Within optB88-vdW, Mn3O4 (I41/amd) is found to have a theoretical energy band gap of 0.79 eV.
Ti$_3$Fe$_8$Sn (R3m) was studied in r2SCAN + SOC, where its spin magnetization equals 1.09 T.